Bi2SnS4 (space group Pnma) / DFT-r2SCAN / cell volume (Z = 4) 700.6 Å³
PtAg (space group P$\bar{6}$m2) / DFT-PBEsol / unit-cell volume 31.32 Å³ / number of formula units Z 1
HfNi3Zn9 (space group C2/m) / DFT-r2SCAN / unit cell volume (26 atoms) 350.2 Å³
InAl$_4$As$_4$Sb (space group R3m) / GFN1-xTB (tight binding) / unit cell volume (hexagonal axes) 695.8 Å³ / number of formula units Z 3
hexagonal YbCu$_5$ / DFT-r2SCAN / unit-cell volume (6 atoms) 86.82 Å³
K$_2$HgGeSe$_4$ (space group I$\bar{4}$2m) / DFT-HSE06 / volume of the unit cell 457.2 Å³ / number of atoms in the cell 16 / volume per atom 28.57 Å³
Na$_2$HCl (space group P4/mmm) / DFT-r2SCAN / unit-cell volume (Z = 1) 76.97 Å³
InBiCl6 (space group P312) / vdW-DF-cx / unit-cell volume 235.3 Å³ / number of atoms in the cell 8
PbMg$_2$O$_4$ (space group Fd$\bar{3}$m) / DFT-r2SCAN / unit-cell volume (56 atoms) 667.0 Å³ / volume per atom 11.91 Å³
AlVO4 (space group F-43m) / LDA+U / unit cell volume 497.0 Å³ / number of formula units Z 4
CeThN$_3$ (space group C2/m) / DFT-r2SCAN / cell volume V 304.8 Å³ / number of atoms in the cell 20
TlBiS2 (space group R-3m) / DFT (LDA) / unit cell volume (hexagonal axes) 308.5 Å³ / number of formula units Z 3 / volume per atom 25.71 Å³
YB6 (space group Pm-3m) / DFT-PBEsol / volume of the conventional unit cell 67.70 Å³ / number of atoms in the cell 7
Cu$_2$InAlS$_2$Te$_2$ (space group P1) / DFT-r2SCAN / conventional cell volume 191.1 Å³ / number of atoms in the cell 8 / volume per atom 23.89 Å³
zinc-blende mercury selenide (space group F$\bar{4}$3m) / HSEsol / volume of the unit cell (8 atoms) 226.8 Å³
A15 Zr3Au (space group Pm-3n) / DFT-PBEsol / unit cell volume (8 atoms) 161.7 Å³
Ni$_5$SiAs (space group P4/mmm) / PET-OMat-S (machine-learned potential) / conventional cell volume (7 atoms) 83.01 Å³
In$_3$GaAs$_3$P (space group Cm) / PET-MAD-S 1.6+D3(BJ) (machine-learned potential) / conventional cell volume (16 atoms) 413.8 Å³ / volume per atom 25.86 Å³
D022 tantalum trialuminide / MACE-MPA-0 (machine-learned potential) / conventional cell volume (8 atoms) 122.3 Å³
MgTiN$_2$ (space group P$\bar{6}$m2) / r2SCAN+rVV10 / conventional cell volume (Z = 1) 44.84 Å³
Mn$_2$ZrGeO$_6$ (space group R3) / rigid-ion Morse (force field) / volume of the conventional unit cell (hexagonal axes, 30 atoms) 335.2 Å³
manganese germanium diphosphide chalcopyrite / vdW-DF-cx / unit cell volume (16 atoms) 314.6 Å³ / volume per atom 19.66 Å³
TiVGe (space group P4/nmm) / mBEEF / cell volume V 88.13 Å³ / number of formula units Z 2 / volume per atom 14.69 Å³
BaCaNb$_2$B$_8$ (space group Immm) / r2SCAN+SOC / volume of the unit cell 270.7 Å³ / number of formula units Z 2
Y$_6$Zn$_4$GaSn (space group C2/m) / DFT-HSE06 / unit cell volume (Z = 2) 565.7 Å³
EuGa4 (space group I4/mmm) / DFT-r2SCAN / unit cell volume (Z = 2) 201.5 Å³
Ti$_4$AuIn$_3$ (space group P4/mmm) / DFT-r2SCAN / volume of the unit cell (8 atoms) 148.2 Å³ / volume per atom 18.53 Å³
CuHg$_2$GaTe$_4$ (space group I$\bar{4}$) / DFT-PBEsol / unit cell volume 485.4 Å³ / number of formula units Z 2 / volume per atom 30.34 Å³
MgNb$_2$Ir$_2$ (space group P4/mbm) / DFT-r2SCAN / volume of the conventional unit cell 172.9 Å³ / number of atoms in the cell 10
TiFe2Si (space group Fm-3m) / DFT (LDA) / unit cell volume 174.3 Å³ / number of atoms in the cell 16
ThPtSn (space group F$\bar{4}$3m) / r2SCAN+rVV10 / cell volume V 310.4 Å³ / number of formula units Z 4
LiCe$_3$S$_6$ (space group Cmc2$_1$) / DFT-r2SCAN / conventional cell volume (40 atoms) 952.0 Å³